| Crystal | Symmetry | Case | Method | Longitudinal modulus M passed to AMSET [GPa] |
|---|---|---|---|---|
| Zn2SiSe4 | I-42m | - | strained cells' stresses (r²SCAN+rVV10) | 79 |
| cubic beryllium phosphide | P2<sub>1</sub>3 | temperature: 300, bands: hse06, carriers: electrons, doping: 19 | strained cells' stresses (r²SCAN+rVV10) | 174 |
| SiSe | P21/c | temperature: 600, bands: hse06, carriers: holes, doping: 19 | strained cells' stresses (r²SCAN) | 40 |
| Cu2AlBS4 | I-4 | - | strained cells' stresses (r²SCAN) | 170 |
| Bi2Te2S | R-3m | temperature: 600, bands: hse06, carriers: electrons, doping: 19 | strained cells' stresses (r²SCAN+rVV10) | 55 |
| CdZnSb2 | Pca21 | temperature: 600, bands: hse06, carriers: electrons, doping: 19 | strained cells' stresses (r²SCAN+rVV10) | 90 |
| orthorhombic GeSe<sub>2</sub>Sr | Pmc2<sub>1</sub> | - | strained cells' stresses (r²SCAN+rVV10) | 80 |
| half-Heusler ScNiSb | F-43m | temperature: 300, bands: hse06, carriers: holes, doping: 19 | strained cells' stresses (r²SCAN) | 212 |